Calculated properties

PBEsol predicts that ZrH (space group Pm-3) has a net magnetisation of 0.00 μB per formula unit.
r2SCAN predicts that orthorhombic Ni3Cs2S4 (space group Fmmm, No. 69) has a net magnetisation of 0.00 μB per formula unit.
rev-vdW-DF2 predicts that tetragonal CsAuCl3 perovskite (space group I4/mmm) has a net magnetisation of 0.00 μB per formula unit.
revTPSS gives hexagonal Sn2Fe3Cr3 (space group P-6m2, No. 187) (remark: another spin order may be lower) a net magnetisation of 7.35 μB per formula unit.